Computed values

Crystal, Symmetry, Case, Functional, Remark, Result
non-crystalline Al₀.₃₆Zr₀.₃₃Hf₀.₃₁O₁.₈₂, -, -, r2SCAN with HSE06's shift, a learned potential made the glass, theoretical Tauc gap 5.365 eV; refractive index at 633 nm 2.008
MoZr₅N₆, "P3̄m1, #164", -, HISS, -, density of states within about 0.4 eV of the Fermi level 0.353 states/eV per atom
CoFe₄Cr, "F4̄3m, #216", in the unit cell of CrFe₄Pd, r2SCAN+rVV10, -, theoretical band gap 0.00 eV
MnBaTl₂Cl₆, "P2₁/c, #14", -, r2SCAN+U+rVV10, -, "electrons per atom (filled shells, Tl 6s) 2.0; band centre from the valence band top (filled shells, Tl 6s) -3.16 eV; electrons per atom (filled shells, Tl 6p) 0.8; electrons per atom (filled shells, Ba 5p) 6.0; band centre from the valence band top (filled shells, Ba 5p) -11.38 eV; electrons per atom (filled shells, Mn 3d) 5.2"
FeHf₆Te₂, "P6̄2m, #189", -, DFT-r2SCAN, -, states at the Fermi level 0.50 per eV per atom
AlBe₂CuSe₄, "I4̄, #82", -, DFT-r2SCAN, -, density 4.57 g/cm³; energy above competing phases 16 meV/atom; cohesive energy 3.98 eV/atom
Pu₃InRb₃S₈, "R3̄m, #166", -, r2SCAN+rVV10, -, magnetisation 0.38 T; spin polarisation at Fermi level 100 %
MoMn₂NaF₈, "Cmmm, #65", -, r2SCAN+U, -, electron density of states mass 0.36 m_e; effective density of conduction states at 300 K 5.3e+18 per cm³; distance to the next conduction band of its spin 0.77 eV; distance to the conduction bottom of the other spin 0.33 eV; hole mass 4.1 m_e; hole density of states mass 8.7 m_e